Simulation summary

TiRh4Al3 (space group P4/mmm), neutral Al vacancy (site 3 of 3), 32-atom cell | SOGGA | near-Fermi-level density of states (DOS, window half-width ≈ 0.4 eV) 0.384 states/eV per atom